Calculations on triclinic CuMnBr6 (space group P-1) with HSE06 yield a theoretical least direct gap of 0.37 eV.